* Mn4SSe3 in Cm: r²SCAN (remark: not the ground state) average Mn-site bond length (4 nearest neighbors) 2.535 Å